Formula & Space group & Case & Theory & Surface ionization energy [eV] \\
\hline
SnN2Se2 & C2/m & (001) surface, ending in Se over Sn, from the bulk band edges & hybrid DFT (HSE06) & 6.54 \\